First-principles data

formula	space group	functional	result
Mo1 N1 V1	P31m	PET-OMat-S (machine-learned potential)	unit cell volume (9 atoms) 102.8 Å³
YFeCo	Imma	r²SCAN	unit cell volume (12 atoms) 193.4 Å³
Hf1 O8 Si3	P2/m	PBE	unit cell volume 109.8 Å³; number of formula units Z 1; volume per atom 9.154 Å³
Li3Zn2SbO6	C2/m	SevenNet-l3i5 (machine-learned potential)	unit cell volume (24 atoms) 241.4 Å³; volume per atom 10.06 Å³
F3 Li1 V1	R-3c	PBE	unit cell volume (hexagonal axes) 348.9 Å³; number of formula units Z 6
B2 Ga1 In1 N4	I-42m	PET-OMAD-S (machine-learned potential)	unit cell volume (16 atoms) 146.3 Å³
W3S5Te	Cm	PBE+D3(BJ)	unit cell volume 335.4 Å³; number of atoms in the cell 18; volume per atom 18.63 Å³
Sr2HfZrO6	Pmna	SevenNet-l3i5 (machine-learned potential)	unit cell volume 283.0 Å³; number of formula units Z 2
Ba4 Ge3 O12 Si1	P1	HSE06	unit cell volume 339.2 Å³; number of formula units Z 1
CuSbS	Pmn21	PET-OMat-S (machine-learned potential)	unit cell volume 119.2 Å³; number of formula units Z 2; volume per atom 19.87 Å³
CsRbK4Te2H2	I4/mmm	r2SCAN+D3(BJ)-ATM	unit cell volume (20 atoms) 652.6 Å³; volume per atom 32.63 Å³
alpha-Ti3AlC2	-	optB88-vdW	unit cell volume (12 atoms) 153.5 Å³